Calculated properties

Ge1 La1 O6 Te1 [P312, trigonal]
functional: r2SCAN
K/G: 2.90
longitudinal wave speed c_L: 5.94 km/s
speed of sound (transverse waves): 2.89 km/s
v_m: 3.25 km/s
θ_D: 404 K
minimum lattice thermal conductivity: 1.1 W m⁻¹ K⁻¹

Ge1 Na5 P3 [P2₁/c, monoclinic]
functional: r2SCAN
K/G: 1.79
longitudinal wave speed c_L: 4.87 km/s
speed of sound (transverse waves): 2.75 km/s
v_m: 3.06 km/s
θ_D: 328 K
minimum lattice thermal conductivity: 0.75 W m⁻¹ K⁻¹

O1 Sc3 Zr1 [P4/mmm, tetragonal]
functional: r2SCAN
remark: metallic, and in good metals electrons carry most of the heat
K/G: 2.27
longitudinal wave speed c_L: 5.63 km/s
speed of sound (transverse waves): 2.96 km/s
v_m: 3.31 km/s
θ_D: 371 K
minimum lattice thermal conductivity: 0.91 W m⁻¹ K⁻¹

Ir2 Rh1 Ta3 [P4/mmm, tetragonal]
functional: r2SCAN
remark: metallic, and in good metals electrons carry most of the heat
K/G: 2.67
longitudinal wave speed c_L: 4.83 km/s
speed of sound (transverse waves): 2.42 km/s
v_m: 2.71 km/s
θ_D: 322 K
minimum lattice thermal conductivity: 0.86 W m⁻¹ K⁻¹

HfPd5Al4 [P4/mmm]
functional: r2SCAN
remark: metallic, and in good metals electrons carry most of the heat
K/G: 3.17
longitudinal wave speed c_L: 5.11 km/s
speed of sound (transverse waves): 2.41 km/s
v_m: 2.71 km/s
θ_D: 327 K
minimum lattice thermal conductivity: 0.91 W m⁻¹ K⁻¹

La1 Y11 [P6/mmm, hexagonal]
functional: r2SCAN
remark: metallic, and in good metals electrons carry most of the heat
K/G: 1.72
longitudinal wave speed c_L: 3.80 km/s
speed of sound (transverse waves): 2.17 km/s
v_m: 2.42 km/s
θ_D: 222 K
minimum lattice thermal conductivity: 0.43 W m⁻¹ K⁻¹

SrPd5Si2 [Immm]
functional: r2SCAN
remark: metallic, and in good metals electrons carry most of the heat
K/G: 2.39
longitudinal wave speed c_L: 4.69 km/s
speed of sound (transverse waves): 2.43 km/s
v_m: 2.72 km/s
θ_D: 314 K
minimum lattice thermal conductivity: 0.80 W m⁻¹ K⁻¹

Co1 In1 S3 Ti1 [P2₁/m, monoclinic]
functional: r2SCAN
K/G: 1.44
longitudinal wave speed c_L: 3.77 km/s
speed of sound (transverse waves): 2.26 km/s
v_m: 2.50 km/s
θ_D: 272 K
minimum lattice thermal conductivity: 0.62 W m⁻¹ K⁻¹

Mn1 Nb1 O6 Sr2 [I4/m, tetragonal]
functional: r2SCAN+U
K/G: 1.96
longitudinal wave speed c_L: 6.89 km/s
speed of sound (transverse waves): 3.79 km/s
v_m: 4.23 km/s
θ_D: 543 K
minimum lattice thermal conductivity: 1.5 W m⁻¹ K⁻¹

C2 S1 Sn1 Zr4 [P6̄m2, hexagonal]
functional: r2SCAN
remark: metallic, and in good metals electrons carry most of the heat
K/G: 1.52
longitudinal wave speed c_L: 6.51 km/s
speed of sound (transverse waves): 3.85 km/s
v_m: 4.27 km/s
θ_D: 496 K
minimum lattice thermal conductivity: 1.2 W m⁻¹ K⁻¹

C2 Fe4 Ga1 Zn1 [P6̄m2, hexagonal]
functional: r2SCAN
remark: metallic, and in good metals electrons carry most of the heat
K/G: 1.79
longitudinal wave speed c_L: 6.57 km/s
speed of sound (transverse waves): 3.72 km/s
v_m: 4.13 km/s
θ_D: 562 K
minimum lattice thermal conductivity: 1.6 W m⁻¹ K⁻¹

B1 N1 O1 Sr1 [P2₁/c, monoclinic]
functional: r2SCAN
K/G: 2.13
longitudinal wave speed c_L: 5.75 km/s
speed of sound (transverse waves): 3.09 km/s
v_m: 3.45 km/s
θ_D: 440 K
minimum lattice thermal conductivity: 1.2 W m⁻¹ K⁻¹